{"compound": "Y6Au2N", "space_group": "P21/c", "method": "r²SCAN", "electrons outside the atoms per formula unit": 0.64}